Calculated properties

Compound	Space group	Theory	Result
RuCo₂NiRh₂Al₆	Pmm2	r2SCAN+rVV10	unit-cell volume (Z = 1) 147.8 Å³
Ge₇Sn	P3m1	LDA	unit-cell volume 188.6 Å³; number of formula units Z 1
Mg₄ZnTe₅	R3m	r2SCAN+rVV10	unit-cell volume (hexagonal axes) 969.6 Å³; number of formula units Z 3
Na₂SiH₆	Fm3̄m	r2SCAN	unit-cell volume 351.7 Å³; number of formula units Z 4
ScAgTe₂	P4̄2₁m	PBEsol	unit-cell volume 203.1 Å³; number of formula units Z 2
Cs2Pd	Fm-3m	PBEsol	unit-cell volume (12 atoms) 546.4 Å³
Cd₃HgS₄	Pm	PBE+D4	unit-cell volume 206.1 Å³; number of formula units Z 1
macedonite (PbTiO₃)	-	PBEsol	unit-cell volume 62.93 Å³; number of formula units Z 1
BiGeSbSe₄	R3m	rVV10	unit-cell volume (hexagonal axes) 584.6 Å³; number of atoms in the cell 21; volume per atom 27.84 Å³
TaPd	R3̄m	SCAN	unit-cell volume (hexagonal axes, Z = 3) 96.01 Å³; volume per atom 16.00 Å³
W₂TiSe₄Te₂	P3m1	rVV10	unit-cell volume 214.6 Å³; number of formula units Z 1; volume per atom 23.85 Å³
Ir7Cd	Fm-3m	HSE06	unit-cell volume 463.1 Å³; number of formula units Z 4